N12 run on Pd4Ag3Al (I4/mmm) finished: unit cell volume = 247.7 Å³, number of formula units Z = 2
PBEsol run on CsLaO2 (P63/mmc) finished: unit cell volume (Z = 2) = 163.9 Å³
HSEsol run on Nb2Ag (P4/nmm) finished: unit cell volume (6 atoms) = 103.6 Å³
r2SCAN run on CGe12Si3 (P3m1) finished: unit cell volume = 334.7 Å³, number of formula units Z = 1
PBEsol run on Mn3FeNi4 (P4/mmm) finished: unit cell volume = 92.67 Å³, number of formula units Z = 1
r2SCAN run on SrSiB2O6 (P1) finished: unit cell volume (Z = 1) = 103.5 Å³
SCAN run on ordered Sr0.5Ba0.5HfO3 (Fm-3m) finished: unit cell volume = 560.8 Å³, number of atoms in the cell = 40
r2SCAN run on MnPd6Cu5 (Cmmm) finished: unit cell volume = 323.5 Å³, number of atoms in the cell = 24
B3LYP run on HgF (I4/mmm) finished: unit cell volume (8 atoms) = 168.2 Å³
PBEsol run on Ga3As2N (Cmc21) finished: unit cell volume (Z = 4) = 433.2 Å³
r2SCAN run on tetragonal SrC2 finished: unit cell volume (6 atoms) = 114.8 Å³
r2SCAN run on MgZnSn (P63mc) finished: unit cell volume (Z = 2) = 126.6 Å³
SevenNet-0 (machine-learned potential) run on Fe (Fm-3m) finished: unit cell volume (4 atoms) = 42.66 Å³, volume per atom = 10.67 Å³
PBEsol run on ScTe (P-6m2) finished: unit cell volume = 48.92 Å³, number of formula units Z = 1, volume per atom = 24.46 Å³
PBE+SOC run on TaW2Mo (F-43m) finished: unit cell volume (16 atoms) = 262.1 Å³
r2SCAN run on Cu2HgSiS4 (Pc) finished: unit cell volume = 308.1 Å³, number of atoms in the cell = 16
r²SCAN+rVV10 run on Na4Li7CuP4 (P-43m) finished: unit cell volume (16 atoms) = 233.8 Å³
SCAN+rVV10 run on Nb2C (P-3m1) finished: unit cell volume (Z = 1) = 41.93 Å³, volume per atom = 13.98 Å³
r²SCAN+rVV10 run on Pb2GeSiSe8 (C2/m) finished: unit cell volume = 608.7 Å³, number of atoms in the cell = 24, volume per atom = 25.36 Å³
PBE run on GaAs finished: unit cell volume = 189.8 Å³, number of atoms in the cell = 8
r2SCAN run on LuAlCO (R-3m) finished: unit cell volume (hexagonal axes) = 304.6 Å³, number of atoms in the cell = 24
r²SCAN+rVV10 run on NaLiNpBr6 (P-31c) finished: unit cell volume = 537.5 Å³, number of formula units Z = 2
rVV10 run on CdMgSn (P4/nmm) finished: unit cell volume = 150.6 Å³, number of atoms in the cell = 6
Stillinger-Weber (force field) run on ordered Zn0.5Cd0.5S0.25Se0.25Te0.5 (Amm2) finished: unit cell volume (16 atoms) = 435.1 Å³
r2SCAN run on AgAu2TeSe3Br (Cm) finished: unit cell volume = 448.6 Å³, number of formula units Z = 2, volume per atom = 28.04 Å³
PBEsol run on KCo2S2 (I4/mmm) (remark: doubtful: it relaxed to a cell whose proportions differ from the given one's by over 8%) finished: unit cell volume (10 atoms) = 167.4 Å³
PET-MAD-S 1.6 (machine-learned potential) run on BaAg2ZnSi (Imm2) finished: unit cell volume (Z = 2) = 228.4 Å³
TM run on Cd2OTe (I-42d) finished: unit cell volume = 378.3 Å³, number of formula units Z = 4
r2SCAN run on Sr2MgH2O2 (I4/mmm) finished: unit cell volume = 183.8 Å³, number of formula units Z = 2
r²SCANh run on Ca23ZnSn4O32 (Cmmm) finished: unit cell volume = 1700 Å³, number of formula units Z = 2
r2SCAN run on Ba3YInSb4 (P212121) finished: unit cell volume = 1406 Å³, number of atoms in the cell = 36, volume per atom = 39.05 Å³
r²SCAN+rVV10 run on Bi3SIBr2 (C2/m) finished: unit cell volume (28 atoms) = 960.1 Å³, volume per atom = 34.29 Å³